Calculated properties

[rev-vdW-DF2] PtSSe [P3m1, No. 156]: unit-cell volume = 238.7 Å³, number of formula units Z = 4, volume per atom = 19.89 Å³
[r2SCAN] Mg₃Pt₂Be₃ [R-3m, No. 166]: unit-cell volume (hexagonal axes, Z = 3) = 344.6 Å³
[HSE06] LuPd5Al4 [P4/mmm]: unit-cell volume (Z = 1) = 153.1 Å³
[r2SCAN] PdInSn4 [P4/mmm]: unit-cell volume = 158.0 Å³, number of atoms in the cell = 6
[r2SCAN] cubic Sc₂O₃: unit-cell volume (80 atoms) = 951.2 Å³
[r2SCANh] Y27SiN26 [Fm-3m]: unit-cell volume = 3231 Å³, number of atoms in the cell = 216, volume per atom = 14.96 Å³
[PET-OMAD-S (machine-learned potential)] Ga₂AlSbAs₂ [P3m1, No. 156]: unit-cell volume (6 atoms) = 147.9 Å³
[r2SCAN] LaMnRuC₂ [I-4m2, No. 119]: unit-cell volume = 139.5 Å³, number of formula units Z = 2